| Formula | Space group | Case | Theory | Remark | Result |
|---|---|---|---|---|---|
| rhombohedral NaAgSb$_2$O$_6$ | R3 | - | the Bethe-Salpeter equation (on r2SCAN's bands) | - | binding energy of the lowest singlet exciton by the Bethe-Salpeter equation 0.360 eV |
| orthorhombic Cd$_2$SeTe | Pmn2$_1$ | - | GLLB-SC | - | calculated band gap 0.98 eV |
| Ru4TiAl3 | Im-3m | - | MACE-MPA-0 (machine-learned potential) | - | volume 13.9 Å³/atom |
| Pm4S3 | R-3m | - | r2SCAN+rVV10 | 4f moments left out; the magnetic order is undecided | magnetic moment 0.16 μB/atom |
| orthorhombic K$_2$PtAs$_2$ | Cmcm | - | r2SCAN+rVV10 | - | calculated band gap 0.31 eV |
| hexagonal TaVC$_2$ | P$\bar{6}$m2 | - | r²SCAN | - | density of states within about 0.2 eV of the Fermi level 0.554 states/eV per atom; mean Fermi velocity 4.589 10⁵ m/s; Drude plasma energy (mean over directions) 5.442 eV; Drude plasma energy (in the basal plane) 4.645 eV; Drude plasma energy (along c) 6.760 eV; resistivity times mean free path, ρλ (mean over directions) 8.629 10⁻¹⁶ Ω m² |
| YAg2In | Fm-3m | - | LDA | without LO-TO splitting | highest zone-center phonon 171 cm-1 |
| tetragonal K$_3$VO$_4$ | I$\bar{4}$2m | gap: G0W0 | the Bethe-Salpeter equation (on r2SCAN's bands) | - | binding energy of the lowest singlet exciton by the Bethe-Salpeter equation 3.009 eV; height of the first bright exciton above the lowest singlet 420 meV; height of the lowest singlet exciton above the lowest triplet 265.8 meV |